DFT results

When InKO2 (R-3m) is calculated with DFT-LDA, the cell volume (hexagonal axes, 12 atoms) is 194.0 Å³.
When Hg8SeS3Te4 (P3m1) is calculated with PET-OMat-S (machine-learned potential), the cell volume is 518.1 Å³ and the number of formula units Z is 1.
When Ga2Be2O5 (P2_1) is calculated with r2SCAN meta-GGA, the cell volume (Z = 2) is 179.8 Å³ and the volume per atom is 9.990 Å³.
We ran DFT-LDA on HfSiC2 (Cm) and found that its cell volume is 467.1 Å³ and its number of atoms in the cell is 40.
When NiSr2O4 (Fd-3m) is calculated with r2SCAN meta-GGA, the cell volume (Z = 8) is 853.4 Å³.
We ran GGA-PBEsol on MnTiSrBaO6 (Pmmm) and found that its cell volume (Z = 1) is 117.5 Å³ and its volume per atom is 11.75 Å³.
When SiC3 (P-4m2) is calculated with GGA-PBEsol, the cell volume (Z = 1) is 31.79 Å³.
When LaBa (P-6m2) is calculated with HSEsol, the cell volume (Z = 1) is 91.66 Å³ and the volume per atom is 45.83 Å³.
We ran GGA-PBEsol on TiVCN (R3m) and found that its cell volume (hexagonal axes, Z = 3) is 108.8 Å³ and its volume per atom is 9.069 Å³.
We ran GGA-PBEsol on SnAl2Se (I-42d) and found that its cell volume (Z = 4) is 426.7 Å³.
When Co2IrTi (P4/mmm) is calculated with r2SCAN meta-GGA, the cell volume is 48.98 Å³, the number of formula units Z is 1 and the volume per atom is 12.25 Å³.
We ran r2SCAN meta-GGA on Ir3Si7 (Im-3m) and found that its cell volume is 590.4 Å³ and its number of atoms in the cell is 40.
We ran r2SCAN+rVV10 on Sn3As2Te2S4 (R-3m) and found that its cell volume (hexagonal axes) is 817.1 Å³ and its number of atoms in the cell is 33.
When TaGdNaKO5 (P4/nmm) is calculated with r2SCAN meta-GGA, the cell volume is 263.7 Å³ and the number of formula units Z is 2.
When trirutile Fe2TeO6 is calculated with PBE+U, the cell volume (Z = 2) is 200.9 Å³.
When SnLi2Cs2O4 (C2/m) is calculated with r2SCAN meta-GGA, the cell volume is 271.4 Å³ and the number of atoms in the cell is 18.
When Cr7Fe3O16 (P1) is calculated with HSE06 hybrid DFT, the cell volume (Z = 1) is 255.8 Å³ and the volume per atom is 9.840 Å³.
When Sn4ZnTe5 (P3m1) is calculated with r2SCAN+rVV10, the cell volume (10 atoms) is 319.1 Å³.
When beta-Al2TiO5 (Cmcm) is calculated with vdW-DF3-opt2, the cell volume is 330.3 Å³, the number of formula units Z is 4 and the volume per atom is 10.32 Å³.
When SnGe3Se4 (P3m1) is calculated with DFT-LDA, the cell volume is 197.9 Å³ and the number of formula units Z is 1.
When VTi2O5 (C2/c) is calculated with r2SCAN meta-GGA, the cell volume (Z = 4) is 337.3 Å³.
We ran DFT-LDA on SnTaS4 (P-6m2) and found that its cell volume is 115.9 Å³ and its number of formula units Z is 1.
When Al2In4NSbAs4 (Pm) is calculated with GGA-PBEsol, the cell volume is 297.2 Å³ and the number of atoms in the cell is 12.
We ran r2SCAN meta-GGA on CeCa2O4 (Pbam) and found that its cell volume (14 atoms) is 202.6 Å³.
When thortveitite-type Sc2Si2O7 is calculated with SCAN+rVV10, the cell volume is 252.0 Å³, the number of formula units Z is 2 and the volume per atom is 11.45 Å³.
When InP (Immm) is calculated with GGA-PBE, the cell volume (4 atoms) is 85.01 Å³ and the volume per atom is 21.25 Å³.
When GaInNAs (Cm) is calculated with DFT-LDA, the cell volume (24 atoms) is 470.2 Å³ and the volume per atom is 19.59 Å³.
When Ni4GeSi3 (R3) is calculated with GGA-PBEsol, the cell volume (hexagonal axes) is 277.9 Å³ and the number of formula units Z is 3.
When AlGaCo2Mn2Ti2 (P-4m2) is calculated with GGA-PBEsol, the cell volume is 96.73 Å³ and the number of atoms in the cell is 8.
When Fe6GeTe4Se4 (C222) is calculated with r2SCAN meta-GGA, the cell volume (Z = 2) is 771.3 Å³.
We ran MACE-MPA-0 (machine-learned potential) on Cu2NiRu (Pmm2) and found that its cell volume (4 atoms) is 49.20 Å³.
When scheelite-type WBaO4 is calculated with r2SCAN+D4, the cell volume (24 atoms) is 399.6 Å³ and the volume per atom is 16.65 Å³.